DFT results

Sn2Pt2Rh4B (I4/mmm) / r2SCAN / real permittivity ε′ at 633 nm -2.8 / optical dielectric constant (imaginary part, 633 nm) 33
Bi2Sn2Ba3 (C2/m) / r2SCAN+rVV10 / real permittivity ε′ at 633 nm 4.9 / optical dielectric constant (imaginary part, 633 nm) 12
YAgGa3 (I4mm) / r2SCAN / real permittivity ε′ at 633 nm -2.3 / optical dielectric constant (imaginary part, 633 nm) 37
Zr4Hf (Imma) / r2SCAN / real permittivity ε′ at 633 nm -2.1 / optical dielectric constant (imaginary part, 633 nm) 24